## calcite CaCO3
derived from HSE06, and from the study of self-trapping (r2SCAN+rVV10, with the carrier's self-interaction removed), with any spin-orbit correction results
theoretical band gap, with any spin-orbit shift, less the depth of the self-trapped hole's level: 5.08 eV

## Rb2CdBr2F2 (I4/mmm, no. 139)
derived from HSE06, and from the study of self-trapping (r2SCAN+rVV10, with the carrier's self-interaction removed), with any spin-orbit correction results
theoretical band gap, with any spin-orbit shift, less the depth of the self-trapped hole's level: 3.02 eV